{"compound": "BiN₂Sc₃", "space_group": "P6₃/mmc, #194", "method": "DFT (r2SCAN)", "zz component of the Bi electric-field-gradient tensor in its principal axis system [×10²¹ V/m²]": -62.5, "η_Q(Bi)": 0.00, "magnitude of the Bi quadrupole coupling constant [MHz]": 638, "maximum bismuth nuclear quadrupole resonance (NQR) frequency [MHz]": 106, "zz component of the N electric-field-gradient tensor in its principal axis system [×10²¹ V/m²]": 0.29, "η_Q(N)": 0.00}
{"compound": "Tl2TiW3O12", "space_group": "C2", "method": "DFT (r2SCAN)", "zz component of the Tl electric-field-gradient tensor in its principal axis system [×10²¹ V/m²]": -12.3, "η_Q(Tl)": 0.85, "zz component of the Ti electric-field-gradient tensor in its principal axis system [×10²¹ V/m²]": -1.11, "η_Q(Ti)": 1, "magnitude of the Ti quadrupole coupling constant [MHz]": 6.63, "maximum titanium nuclear quadrupole resonance (NQR) frequency [MHz]": 1.27}
{"compound": "V2MoMnB4", "space_group": "Pmm2", "method": "DFT (r2SCAN)", "zz component of the Mo electric-field-gradient tensor in its principal axis system [×10²¹ V/m²]": 2.37, "η_Q(Mo)": 0.33, "magnitude of the Mo quadrupole coupling constant [MHz]": 1.26, "maximum molybdenum nuclear quadrupole resonance (NQR) frequency [MHz]": 0.370, "zz component of the Mn electric-field-gradient tensor in its principal axis system [×10²¹ V/m²]": -2.43, "η_Q(Mn)": 0.66}
{"compound": "AmBi₂IO₄", "space_group": "P4/mmm, #123", "method": "DFT (r2SCAN)", "zz component of the Bi electric-field-gradient tensor in its principal axis system [×10²¹ V/m²]": -18.2, "η_Q(Bi)": 0.00, "magnitude of the Bi quadrupole coupling constant [MHz]": 186, "maximum bismuth nuclear quadrupole resonance (NQR) frequency [MHz]": 31.0, "zz component of the O electric-field-gradient tensor in its principal axis system [×10²¹ V/m²]": 6.87, "η_Q(O)": 0.79}
{"compound": "ordered In₀.₂Ga₀.₈", "space_group": "I4/mmm, #139", "method": "DFT (r2SCAN)", "zz component of the In electric-field-gradient tensor in its principal axis system [×10²¹ V/m²]": 2.30, "η_Q(In)": 0.00, "magnitude of the In quadrupole coupling constant [MHz]": 42.9, "maximum indium nuclear quadrupole resonance (NQR) frequency [MHz]": 7.15}
{"compound": "FKO₂Se", "space_group": "P2₁/m, #11", "method": "DFT (r2SCAN)", "zz component of the K electric-field-gradient tensor in its principal axis system [×10²¹ V/m²]": -1.01, "η_Q(K)": 0.01, "magnitude of the K quadrupole coupling constant [MHz]": 1.48, "maximum potassium nuclear quadrupole resonance (NQR) frequency [MHz]": 0.739, "zz component of the Se electric-field-gradient tensor in its principal axis system [×10²¹ V/m²]": -40.2, "η_Q(Se)": 0.87}
{"compound": "InLiO₃Sr", "space_group": "P2₁/m, #11", "method": "DFT (r2SCAN)", "zz component of the Li electric-field-gradient tensor in its principal axis system [×10²¹ V/m²]": 0.058, "η_Q(Li)": 0.65, "magnitude of the Li quadrupole coupling constant [MHz]": 0.056, "maximum lithium nuclear quadrupole resonance (NQR) frequency [MHz]": 0.030, "zz component of the Sr electric-field-gradient tensor in its principal axis system [×10²¹ V/m²]": -5.10, "η_Q(Sr)": 0.06}
{"compound": "Ta8WMo2", "space_group": "C2/m", "method": "DFT (r2SCAN)", "zz component of the W electric-field-gradient tensor in its principal axis system [×10²¹ V/m²]": -1.11, "η_Q(W)": 0.87, "zz component of the Mo electric-field-gradient tensor in its principal axis system [×10²¹ V/m²]": -0.61, "η_Q(Mo)": 0.49, "magnitude of the Mo quadrupole coupling constant [MHz]": 0.323, "maximum molybdenum nuclear quadrupole resonance (NQR) frequency [MHz]": 0.093}